Ga1 In1 S2 Se1 [Cmc2_1]; DFT-HSE06; calculated Eg^dir 2.54 eV; calculated fundamental gap including spin–orbit effects 2.37 eV
Ba4 Fe2 I5 S4 [I4/m]; r²SCAN+rVV10; calculated Eg^dir 1.32 eV; calculated fundamental gap including spin–orbit effects 1.27 eV
F2 Ni1 O4 [Pca2_1]; DFT-HSE06; calculated Eg^dir 3.17 eV
Li1 Nb1 O12 Te3 [P2]; DFT-r2SCAN; calculated Eg^dir 2.56 eV; calculated fundamental gap including spin–orbit effects 2.57 eV